Compound & Space group & Functional & Result \\
\hline
Si₃TeO₈ & C2, no. 5 & DFT (r2SCAN) & unit cell volume (Z = 2) 334.7 Å³ \\
Zn₂OS & I4̄2d, no. 122 & MACE-MPA-0+D3(BJ) (machine-learned potential) & unit cell volume (16 atoms) 244.4 Å³; volume per atom 15.28 Å³ \\
HfSnS2Se2 & P3m1 & rev-vdW-DF2 & unit cell volume (Z = 2) 289.0 Å³ \\
Sr₂CoSe₄ & P2₁/c, no. 14 & DFT (r2SCAN) & unit cell volume (Z = 10) 1767 Å³ \\
CsFe2As2 & I4/mmm & PET-OMat-S (machine-learned potential) & unit cell volume 223.8 Å³; number of formula units Z 2 \\
Ba₂Sc₂AsP & Imma, no. 74 & r²SCAN+SOC & unit cell volume 794.7 Å³; number of formula units Z 4 \\
TiPtTe₄ & P2/m, no. 10 & rev-vdW-DF2 & unit cell volume (Z = 1) 159.8 Å³ \\
Ba₃Zn₂Sn₂Pb₂ & Cm, no. 8 & DFT (r2SCAN) & unit cell volume 608.7 Å³; number of atoms in the cell 18 \\
PbSi₂Ge₃ & I4̄m2, no. 119 & DFT (PBE) & unit cell volume (12 atoms) 302.8 Å³ \\
Heusler Ni₂VGa & - & r²SCAN-L & unit cell volume 192.2 Å³; number of formula units Z 4 \\
Au₃Ag₄Pd₂In₃ & P3m1, no. 156 & DFT (PBEsol) & unit cell volume 212.2 Å³; number of atoms in the cell 12 \\
Rh₂Ni₄In₇Sn & Pm, no. 6 & DFT (r2SCAN) & unit cell volume (14 atoms) 264.9 Å³ \\
TaO₂ & Fmm2, no. 42 & rVV10 & unit cell volume (12 atoms) 154.1 Å³; volume per atom 12.84 Å³ \\
RbK₅S₃ & I4̄m2, no. 119 & r²SCAN+rVV10 & unit cell volume 612.9 Å³; number of formula units Z 2 \\
Ba₂GaSbAs & P2₁/m, no. 11 & r²SCAN+rVV10 & unit cell volume (Z = 2) 344.7 Å³ \\
KNa₃Se₂ & C2/m, no. 12 & DFT (PBE) & unit cell volume 724.4 Å³; number of formula units Z 4 \\
Sn₇Ge₆Pb₂Si & Pm, no. 6 & DFT (r2SCAN) & unit cell volume 480.8 Å³; number of formula units Z 1 \\
CsMgBr3 & P63/mmc & SevenNet-l3i5 (machine-learned potential) & unit cell volume (Z = 2) 351.9 Å³; volume per atom 35.19 Å³ \\
Zr₂PTe₂ & R3̄m, no. 166 & DFT (r2SCAN) & unit cell volume (hexagonal axes) 390.8 Å³; number of atoms in the cell 15 \\
Lu₃O₄I & P4/mmm, no. 123 & hybrid DFT (HSE06) & unit cell volume 138.2 Å³; number of formula units Z 1 \\
Li₂TaNbO₆ & R3̄, no. 148 & DFT (PBEsol) & unit cell volume (hexagonal axes) 320.8 Å³; number of atoms in the cell 30; volume per atom 10.69 Å³ \\
Cs₃Bi₂Br₉ & P3̄m1, no. 164 & DFT (PBEsol) & unit cell volume (Z = 1) 531.8 Å³ \\
Na₃Sn₄S₈ & C2/m, no. 12 & r²SCAN+rVV10 & unit cell volume (30 atoms) 683.7 Å³ \\
TaRh₂Zn & I4/mmm, no. 139 & PET-OMAD-S (machine-learned potential) & unit cell volume (8 atoms) 114.3 Å³ \\